At the r²SCAN+rVV10 level, C16H13BrO2 (P2_1, No. 4) shows a b-axis hole mass mh,b of 9.0 m₀, an effective hole mass mh parallel to [10−1] of 15 m₀ and a mh* at 17° from [101] of 45 m₀.